DFT results

When SrV$_4$O$_8$ (#12) is calculated with r²SCAN+U (remark: the magnetic order is undecided), the magnetic moment is 6.00 μB per formula unit.
We ran DFT-r2SCAN on RuCuZn$_4$ (#38) and found that its magnetic moment is 0.00 μB per formula unit.
When KBa$_2$Al$_2$F$_{11}$ (#139) is calculated with DFT-r2SCAN, the magnetic moment is 0.00 μB per formula unit.
We ran DFT-r2SCAN on Rb$_2$LaCu$_3$F$_{12}$ (#166) and found that its magnetic moment is 4.00 μB per formula unit.
When BaMg$_2$Sn$_2$ (#129) is calculated with r²SCAN+rVV10, the magnetic moment is 0.00 μB per formula unit.
We ran DFT-r2SCAN on NaSrHfNbO$_6$ (#216) and found that its magnetic moment is 0.00 μB per formula unit.
We ran B3LYP on Au$_{32}$SeS$_{15}$ (#215) and found that its magnetic moment is 0.00 μB per formula unit.
We ran r²SCANh on corundum-type Ga$_2$O$_3$ and found that its magnetic moment is 0.00 μB per formula unit.